[r2SCAN meta-GGA] CaAu2(SO4)4 (space group C2/m): ωLO,max = 1351 cm^-1
[r2SCAN meta-GGA] Ag2In2SiS6 (space group Cc): ωLO,max = 562 cm^-1
[r2SCAN+U] Mg6NiO8 (space group Fm-3m): ωLO,max = 688 cm^-1
[r2SCAN meta-GGA] monoclinic Ca3Al2N4 (space group P2_1/c, No. 14): ωLO,max = 911 cm^-1